## ScIn3 [I4/mmm]
r2SCAN+rVV10 results
magnetic moment per formula unit: 0.00 μB

## alpha-BaZn2As2
r2SCAN results
magnetic moment per formula unit: 0.00 μB